Calculated properties

| compound | symmetry | theory | remark | result |
|---|---|---|---|---|
| Al3Ga2As3Sb2 | R3m | LDA | - | unit cell volume (hexagonal axes, 30 atoms) 737.6 Å³; volume per atom 24.59 Å³ |
| hexagonal Mn2Rh3Ge | P63/mmc | HSE06 | not the ground state | unit cell volume 183.2 Å³; number of atoms in the cell 12; volume per atom 15.27 Å³ |
| hexagonal NaCuSe | P63/mmc | WC | - | conventional cell volume 120.4 Å³; number of formula units Z 2 |
| La2PtNiZn4 | Amm2 | r²SCAN | - | unit cell volume (16 atoms) 310.1 Å³ |
| Hf4TiS6Se4 | P3m1 | HSE06+D3(BJ) | - | unit cell volume 323.6 Å³; number of formula units Z 1 |
| orthorhombic Co3Al | Pmmn | PBEsol | - | unit-cell volume 87.37 Å³; number of formula units Z 2; volume per atom 10.92 Å³ |
| Sr2RhCu2 | Immm | r²SCAN | - | unit-cell volume (Z = 2) 220.6 Å³; volume per atom 22.06 Å³ |
| cubic sodium hexafluorophosphate | Fm-3m | r²SCAN+rVV10 | - | unit-cell volume (32 atoms) 453.4 Å³ |
| Cu6Pd2Sn3Sb | Pmm2 | PBEsol | - | volume of the conventional unit cell 204.3 Å³; number of atoms in the cell 12; volume per atom 17.03 Å³ |
| MgCl2 | P63mc | rev-vdW-DF2 | - | cell volume V 132.9 Å³; number of atoms in the cell 6 |
| orthorhombic VMnB4 | Pmmm | PBE | - | cell volume V 46.26 Å³; number of atoms in the cell 6 |
| melilite-type distrontium zinc disilicate | - | r²SCAN0 | - | unit-cell volume (Z = 2) 326.9 Å³; volume per atom 13.62 Å³ |